DFT-r2SCAN run on Ga4SnS7 (space group Pc, #7), self-localized hole finished: polaron binding energy = 0.30 eV, trap level above the valence band edge = 1.02 eV, lattice distortion energy = 0.72 eV
DFT-r2SCAN run on sulvanite-type copper vanadium selenide, self-trapped electron polaron (remark: no self-trapped carrier was found) finished: polaron binding energy = 0.00 eV